formula & space group & functional & remark & result \\
\hline
CeHf3O8 & P-1 & HSE06 & - & magnetic moment 0.00 μB per formula unit \\
AmTi$_2$O$_6$ & C2/m & r2SCAN & - & net magnetic moment 0.00 μB/formula unit \\
MgCuSiO$_4$ & Imma & HSE06 & another spin order may be lower & magnetic moment 1.00 μB per formula unit \\
C$_4$H$_{12}$Cu$_3$Mo$_2$N$_2$O$_{10}$ & P$\bar{1}$ & r²SCAN+U+rVV10 & - & magnetic moment 0.00 μB per formula unit \\
Y2Fe2Ni15 & R-3m & r2SCAN & - & total spin moment 13.30 μB per formula unit \\
FeCl$_4$ & I$\bar{4}$2m & r2SCAN & - & net magnetic moment 4.0 μB/formula unit \\
YMgCu4 & F-43m & r2SCAN & - & magnetic moment 0.00 μB/formula unit \\
IrCo$_6$Pt$_5$ & Cmmm & r2SCAN & another spin order may be lower & magnetic moment per formula unit 15.22 μB \\
CaNi$_6$As$_4$ & P$\bar{6}$m2 & PBE & - & total spin moment 0.00 μB/formula unit \\
Cu2GeTeS2 & Cc & r²SCAN+rVV10 & - & net magnetic moment per f.u. 0.00 Bohr magnetons \\
ScCrF$_5$ & C2/c & r2SCAN & the magnetic order is undecided & net moment per formula unit 4.00 μB \\
Sc$_4$O$_3$N & Pm$\bar{3}$m & r2SCAN & - & net moment per formula unit 0.00 μB \\